Calculated properties

* Ag₂I₈NpPb (P-1): r²SCAN+U minimum silver–iodine bond distance d_min 2.78 Å, minimum neptunium–iodine bond distance d_min 2.98 Å, minimum lead–iodine bond distance d_min 3.22 Å
* sodium zinc phosphate (NaZnPO₄) (P2₁/c), native Na interstitial, under the most favorable growth conditions for the defect: r²SCAN with HSE06 band edges (remark: further charges may be stable) formation energy (EF = Eg/2) -0.56 eV